Calculated properties

kotulskite (PdTe) [P63/mmc], +0.5% biaxial strain in the (0001) plane
functional: rev-vdW-DF2
lowest optical phonon at the zone centre (negative if imaginary): 81.24 cm⁻¹

tetragonal KNaSmTaO5 [#129], point defect Er_Na
functional: r²SCAN with HSE06 band edges
remark: further charges may be stable
zero phonon line (hole capture at charge +1): 4.14 eV
mean phonon energy (hole capture at charge +1): 55 meV
emission peak if radiative (hole capture at charge +1): 2.96 eV

orthorhombic HfZrTiSi4SbSe [#38], (001) surface
functional: r2SCAN meta-GGA
remark: on the second side of (001), next to Se and Zr
barrier to splitting gaseous H2 in r2SCAN: 2.05 eV
energy of H2's fragments side by side in r2SCAN: 1.78 eV
transition-state energy for splitting H2 in r2SCAN: 2.05 eV

rhombohedral Y4CuZn2Al [#166]
functional: r2SCAN meta-GGA
field gradient Vzz (Cu): 1.35 ×10²¹ V/m²
field gradient's asymmetry (Cu): 0.00
quadrupole coupling size (Cu): 7.18 MHz
highest NQR line (Cu): 3.59 MHz
field gradient Vzz (Zn): -0.05 ×10²¹ V/m²
field gradient's asymmetry (Zn): 0.00

monoclinic ordered Mg0.9375Hg0.0625SnAsP [#5]
functional: HSEsol
volume: 26 Å³/atom

GdTixCr1−xO3 (x = 0.75) [#62], configurationally random alloy
functional: r²SCAN+U
volume: 12 Å³/atom

trigonal Cs2NaCrI6 [#164]
functional: HSE06 hybrid DFT
largest spin moment on one atom: 3.233 μB

Pt5AgSi [P4/mmm]
functional: PBEsol+SOC
plasma energy (a): 5.0 eV
plasma energy (c): 3.8 eV

tetragonal Zn4Sb5I [#82]
functional: r²SCAN+rVV10
bulk modulus: 44 GPa

film of F-43m CdSe(110) on P63mc BeO(11-20)
functional: r²SCAN+rVV10 with HSE06 band edges
valence offset (film less substrate): 2.43 eV
conduction offset (film less substrate): -5.77 eV

tetragonal CaCu2O4 [#88], point defect H_i, in equilibrium with the phases into which the crystal would decompose
functional: r²SCAN with HSE06 band edges
formation energy with Fermi level in mid gap: 0.42 eV

cubic Mn3CoSi [#198]
functional: r2SCAN meta-GGA
nearest neighbours (Co–Si): 2.34 Å
nearest neighbours (Mn–Si): 2.57 Å

triclinic Cr2O5 [#2]
functional: r²SCAN+U+rVV10
electron mass within layers: 6.6 m_e
electron density of states mass: 4.7 m_e
effective density of conduction states at 300 K: 2.6e+20 per cm³
distance to the next conduction band of its spin: 0.07 eV
hole mass: 6.7 m_e
hole mass within layers: 5.3 m_e

RbGd2Ag3Te5 [Cmcm]
functional: r²SCAN+rVV10
Curie Weiss temperature: -10 K

orthorhombic HoPdAs [#62]
functional: r2SCAN meta-GGA
elastic constant (C11): 168 GPa
elastic constant (C12): 82.8 GPa
elastic constant (C13): 68.7 GPa
elastic constant (C22): 198 GPa
elastic constant (C23): 101 GPa
elastic constant (C33): 209 GPa

monoclinic KCeGeS4 [#4]
functional: r²SCAN+rVV10
calculated band gap: 0.9 eV